Simulation summary

r²SCAN+rVV10 gives the TlCl2 (001) surface [I41/a] (top layer Cl, then Tl) an outer atoms move out from slab middle (Cl) of -0.04 Å.
DFT (r2SCAN) predicts that the BaSr2O3 (10-10) surface [P-3m1] (top layer a half-occupied layer of BaO, then SrO) has an outer atoms move out from slab middle (Ba) of 0.14 Å and an outer atoms move out from slab middle (O) of -0.39 Å.